According to MACE-MPA-0 (machine-learned potential), Te2SeSO8 (Cm) has a volume of the unit cell of 394.3 Å³ and a number of atoms in the cell of 24.

According to r²SCAN+SOC, HfTaV (Imma, #74) has a volume of the unit cell (12 atoms) of 215.7 Å³.

At the PBE+D3(BJ) level, CaCdZn$_{2}$Br$_{8}$ (P$\bar{1}$, #2) shows a volume of the unit cell of 332.6 Å³, a number of formula units Z of 1 and a volume per atom of 27.71 Å³.

According to r²SCANh, LiLa$_{7}$Ta$_{7}$IO$_{32}$ (P1, #1) has a volume of the unit cell (Z = 1) of 649.4 Å³.